Within r2SCAN meta-GGA, orthorhombic Li3AlSiO5 (Pna21) (at T = 600 K) is found to have a cubic-to-harmonic force ratio in percent at classical thermal displacements of 22, a % of heat-carrying phonon scattering from 4ph processes of 9 and a wave-like tunneling share of κL in percent of 16.
K2HfBr5Cl (I4mm) was studied in r2SCAN + SOC, where its spin-orbit-induced spin splitting in the valence band equals 0.00 meV, its spin-splitting coefficient αVB equals 0.05 eV Å, its ΔSO (conduction band) equals 0.29 eV and its CB spin splitting equals 0.00 meV.
Within HSE06 + SOC, hole carriers in tetragonal magnesium cadmium zinc selenide (MgCd2ZnSe4) (I-4) is found to have a highest power factor normalised by the relaxation time at room temperature of 7.4 ×10¹⁰ W/(m K² s), a highest power factor normalised by the relaxation time at 600 K of 25 ×10¹⁰ W/(m K² s) and a highest power factor normalised by the relaxation time at 900 K of 47 ×10¹⁰ W/(m K² s).
Within r2SCAN meta-GGA, monoclinic yttrium iridium germanide (Y3IrGe3) (C2/m) is found to have a density of states at the Fermi energy of 0.52 per eV per atom.
Within r2SCAN meta-GGA, orthorhombic vanadium aluminum tin antimonide (V12AlSn2Sb) (Pmmm) is found to have a ⟨V_Bader⟩(V) of 12.9 Å³, a ⟨V_Bader⟩(Al) of 14.2 Å³, a ⟨V_Bader⟩(Sn) of 22.0 Å³ and a ⟨V_Bader⟩(Sb) of 23.0 Å³.
Within HSE06 + SOC, hole carriers in hexagonal cesium magnesium iodide (CsMgI3) (P63/mmc) is found to have a peak thermoelectric power factor per relaxation time at room temperature for a thermopower magnitude of 100 μV/K or more of 11 ×10¹⁰ W/(m K² s).
trigonal magnesium metaphosphate (MgP2O6) (P-31m) was studied in DFT (PBEsol), where its heat of formation equals -2.38 eV/atom.
monoclinic Mg2Ni7 intermetallic (C2/m) was studied in r2SCAN meta-GGA, where its principal component of the electric field gradient at the magnesium site equals 1.01 ×10²¹ V/m², its EFG asymmetry parameter η at the Mg site equals 0.13, its magnitude of e²qQ/h at the Mg site equals 4.85 MHz and its highest ν_NQR(Mg) equals 1.45 MHz.
A (11-20) slab of trigonal calcium nitride (Ca3N2) (P-3m1) (9.6 Å thin film) was studied in HSEsol, where its computed Eg^dir equals 1.336 eV. In the lab, bulk Ca3N2 (α, anti-bixbyite, Ia-3) shows a band gap of 1.55 eV.
The V_{Zn} defect in tetragonal silver zinc indium telluride (AgZn2InTe4) (I-42m) was studied in r2SCAN+rVV10 with HSE06 band edges, where its number of unpaired electrons (q = 0) equals 0.00, its number of unpaired electrons (q = -1) equals 1 and its number of unpaired electrons (q = -2) equals 0.00.
monoclinic calcium yttrium telluride (Ca3Y4Te8) (C2/m) was studied in r2SCAN+rVV10, where its Fermi-level density of states g(EF) in the presence of SOC equals 0.28 per eV per atom.
CaMg4Ga2 (P42/mnm) was studied in r2SCAN meta-GGA, where its interband contribution to ε2 at 3 eV equals 11 and its interband contribution to ε2 at 5 eV equals 3.2.
tetragonal lithium americium fluoride (LiAmF4) (I41/a) was studied in HSE06 hybrid DFT, where its computed minimum vertical gap between the valence and conduction bands equals 3.90 eV.
triclinic C11H20N2O3 (P1) (at p = 4 GPa) was studied in HSE06+BSE, where its binding energy Eb of the lowest-energy direct exciton equals 2.965 eV, its first bright exciton energy EX equals 5.156 eV and its refractive index at 589 nm including excitonic effects equals 1.770.
A (010) slab of triclinic calcium vanadium oxide (CaVO3) (P-1) (top layer O, then VO) was studied in r2SCAN+U, where its sphere-integrated magnetic moment of the topmost vanadium atoms equals 0.65 μB.
Within MS-PBEl, Al2SiS (I-42d) is found to have an average volume per atom of 22.0 Å3/atom.